Computed values

We ran DFT (LDA) on MgTiF₆ in C2/m, no. 12 and found that its mean atomic volume is 12.8 Å^3/atom.

We ran DFT-r2SCAN on ZnAlAsSe in Pmn2₁, no. 31 and found that its mean atomic volume is 22.8 Å^3/atom.